r2SCAN gives tetragonal BaPr₂ZnO₅ (barium praseodymium zinc oxide) in I4/mcm, No. 140 a mean Ba on-site force constant of 90 N/m, a mean Pr on-site force constant of 217 N/m, a mean Zn on-site force constant of 202 N/m and a mean O on-site force constant of 136 N/m.